Calculated properties

r²SCAN predicts that AlBN2 (Pmc2_1, No. 26) has a unit cell volume (Z = 2) of 64.33 Å³.
PET-OMat-S (machine-learned potential) predicts that Ni2AgSn (P6_3/mmc, No. 194) has a unit cell volume of 124.6 Å³ and a number of atoms in the cell of 8.
r²SCAN predicts that Co3RuPd2 (P-3m1) has a unit cell volume (12 atoms) of 153.8 Å³.
PET-OMat-S (machine-learned potential) predicts that V3Re4Si (Pmmm, No. 47) has a unit cell volume of 110.7 Å³ and a number of atoms in the cell of 8.
GGA-PBEsol predicts that MgTaRuIr (F-43m) has a unit cell volume of 239.4 Å³ and a number of formula units Z of 4.
GGA-PBE predicts that wurtzite BP (P6_3mc, No. 186) has a unit cell volume (Z = 2) of 47.07 Å³.
MACE-MPA-0 (machine-learned potential) predicts that wurtzite ZnSe (P6_3mc, No. 186) has a unit cell volume of 95.23 Å³ and a number of formula units Z of 2.
HSE gives Hf2MnIr2NiAl2 (P-4m2, No. 115) a unit cell volume (Z = 1) of 118.0 Å³ and a volume per atom of 14.75 Å³.
PET-OMat-S (machine-learned potential) predicts that Hf2Zn (I4/mmm) has a unit cell volume of 118.5 Å³ and a number of formula units Z of 2.
GGA-PBEsol gives Ca3In2O6 (I4/mmm) a unit cell volume (22 atoms) of 316.2 Å³ and a volume per atom of 14.37 Å³.
r²SCAN predicts that MoRh (P2/m, No. 10) has a unit cell volume of 86.85 Å³ and a number of atoms in the cell of 6.
HSE predicts that YNbSe4 (I4_1/a, No. 88) has a unit cell volume of 628.9 Å³, a number of atoms in the cell of 24 and a volume per atom of 26.21 Å³.
r²SCAN gives V2O5 (I4_1, No. 80) a unit cell volume (Z = 4) of 652.7 Å³.
r²SCAN gives NaI (P6_3/mmc, No. 194) a unit cell volume of 134.8 Å³ and a number of formula units Z of 2.
SevenNet-l3i5 (machine-learned potential) predicts that Pt12In2AlGa (I4/mmm, No. 139) has a unit cell volume of 510.1 Å³, a number of formula units Z of 2 and a volume per atom of 15.94 Å³.
r²SCAN predicts that Cd3GaCr8AsS15 (Pm) has a unit cell volume of 538.7 Å³, a number of formula units Z of 1 and a volume per atom of 19.24 Å³.
r²SCAN predicts that Gd7Cu16ZnO32 (P2, No. 3) has a unit cell volume (Z = 1) of 613.2 Å³.
r2SCAN+U predicts that CsKMnFe4O9 (Cmcm) has a unit cell volume (Z = 4) of 863.4 Å³ and a volume per atom of 13.49 Å³.
GGA-PBEsol gives Sn7Ge2Si5 (R3m) a unit cell volume (hexagonal axes) of 1148 Å³, a number of atoms in the cell of 42 and a volume per atom of 27.33 Å³.
PBE+U predicts that NaMnNbO4 (P4322) has a unit cell volume (28 atoms) of 368.8 Å³.
GGA-PBEsol predicts that rhombohedral Sb (R-3m, No. 166) has a unit cell volume (hexagonal axes, 6 atoms) of 177.7 Å³ and a volume per atom of 29.62 Å³.
GGA-PBEsol predicts that HfSn2TiS8 (C2/m) has a unit cell volume of 527.7 Å³ and a number of formula units Z of 2.
r2SCAN+rVV10 gives K2CaFeO4 (I-4) a unit cell volume of 256.5 Å³, a number of atoms in the cell of 16 and a volume per atom of 16.03 Å³.
r²SCAN gives Mn4GeBi (P4/nmm, No. 129) a unit cell volume (Z = 2) of 217.4 Å³.